crystal	space group	functional	plasma energy ħω_p [eV]	root-mean-square Fermi velocity [×10⁵ m/s]	λ × ρ_0 [×10⁻¹⁶ Ω m²]	minimum unscreened plasma frequency [eV]	maximum Drude plasma frequency [eV]	ρλ along the most favorable axis [×10⁻¹⁶ Ω m²]
monoclinic CaMn3N3	P2_1/m, no. 11	DFT-r2SCAN	2.09	2.73	31.5	0.76	3.29	12.8
orthorhombic Mg4ZnGa2	Cmcm, no. 63	DFT-r2SCAN	5.45	8.16	14.5	5.02	5.68	13.6
rhombohedral CsAgMn2I8	R-3, no. 148	r2SCAN+U+rVV10	1.00	1.62	87.5	0.67	1.13	71.3
monoclinic Y2Co3Al9	C2/c, no. 15	DFT-r2SCAN	2.86	3.38	21.8	2.00	3.31	17.1
orthorhombic ErPtGe2	Immm, no. 71	DFT-r2SCAN	3.43	5.67	26.0	2.39	4.23	18.3
orthorhombic CoCrSe2	Pmm2, no. 25	r2SCAN+rVV10	1.50	2.60	60.3	0.07	1.90	37.9
monoclinic FeIrAs4	P2/m, no. 10	DFT-r2SCAN	1.95	4.02	53.9	0.92	2.96	23.2
orthorhombic Ti3CTe	Cmcm, no. 63	DFT-r2SCAN	2.18	2.22	24.5	1.59	2.48	19.8
orthorhombic Hf4IrCu	Cmmm, no. 65	DFT-r2SCAN	3.29	4.17	20.2	3.17	3.44	18.3
tetragonal VGaAsO	P4/nmm, no. 129	DFT-r2SCAN	3.53	6.09	29.8	0.75	4.30	20.6
tetragonal Cu2Al	I4/mmm, no. 139	DFT-r2SCAN	7.78	11.5	9.59	6.51	8.34	8.47
Y3RhIr2In2Sn	Amm2	DFT-r2SCAN	3.27	3.73	19.0	2.50	4.34	11.7